* chalcopyrite-ordered GaSb0.5As0.5, mobile holes (h⁺): HSE06+SOC Seebeck coefficient at 300 K (doping 1e+18 per cm³) 402 μV/K, Seebeck coefficient at 300 K (doping 1e+19 per cm³) 218 μV/K, Seebeck coefficient at 300 K (doping 1e+20 per cm³) 81 μV/K, Seebeck coefficient at 300 K (doping 1e+21 per cm³) 30 μV/K